Computed values

With PET-OMAD-S (machine-learned potential), we obtain for ordered Cd0.6Zn0.4Te (space group Cm) a volume of the unit cell of 631.9 Å³ and a number of atoms in the cell of 20.
Calculations on ordered ReSe1.5Te0.5 (space group P3m1) with rev-vdW-DF2 yield a volume of the unit cell of 128.2 Å³, a number of atoms in the cell of 6 and a volume per atom of 21.37 Å³.